Calculated properties

formula & space group & method & result \\
\hline
YBaB12 & #123 & DFT-r2SCAN & wavelength of the reflectance dip 750 nm; reflectance R(λ_dip) 7 % \\
Hg3Rb4F10 & #139 & DFT-HSE06 & computed bandgap energy 2.70 eV \\